According to PET-OMat-S (machine-learned potential), Fe5Al2 (R-3m, #166) has a cell volume V (hexagonal axes) of 250.8 Å³ and a number of formula units Z of 3.
At the r2SCAN+rVV10 level, InOF (Pbcm, #57) shows a cell volume V of 148.7 Å³ and a number of atoms in the cell of 12.
At the GGA-PBEsol level, Cu9Ni2Au (P4/mmm) shows a cell volume V (Z = 1) of 139.9 Å³.
At the HSE03+SOC level, rock-salt TaC (Fm-3m, #225) shows a cell volume V of 88.09 Å³, a number of atoms in the cell of 8 and a volume per atom of 11.01 Å³.
According to r²SCAN, Mo3C2P (P-6m2, #187) has a cell volume V (Z = 1) of 69.72 Å³.
According to PBE+U, Gd5Ga2P (Amm2, #38) has a cell volume V (Z = 4) of 834.6 Å³.
At the MACE-MPA-0 (machine-learned potential) level, Li6Se2ClI (P4/mmm, #123) shows a cell volume V (10 atoms) of 229.9 Å³ and a volume per atom of 22.99 Å³.
At the HSE level, RuCu3Al4 (P4/mmm, #123) shows a cell volume V of 106.2 Å³ and a number of formula units Z of 1.
According to r²SCAN, Ag3Ir(CN)6 (C2/m, #12) has a cell volume V of 563.2 Å³ and a number of atoms in the cell of 32.
At the SevenNet-l3i5 (machine-learned potential) level, GdLaON (P2/m) shows a cell volume V (8 atoms) of 130.6 Å³.
At the PET-MAD-S 1.6 (machine-learned potential) level, Sn2SSe (Pmn21, #31) shows a cell volume V of 214.1 Å³ and a number of formula units Z of 2.
According to r²SCAN, LaAlO3 (P3m1) has a cell volume V of 67.39 Å³ and a number of atoms in the cell of 5.